Simulation summary

According to r2SCAN+rVV10, C₁₂H₃₀IKN₆O₆ (R3̄) has a splitting of the top two valence bands of 0.00 eV. At the r²SCAN level, BaPb3O4 (P-62c) shows a splitting of the top two valence bands of 0.00 eV.